At the r²SCAN level, Ta2V4O9 (P-3c1) (partner: Au(111)) shows a work of adhesion at the interface with Au(111) calculated with the r2SCAN functional of 1.32 J m⁻², an adhesion-to-cohesion ratio for contact with gold (111) at the r²SCAN level of 0.77 and an interfacial energy with Au(111) (r2SCAN) of 1.03 J m⁻².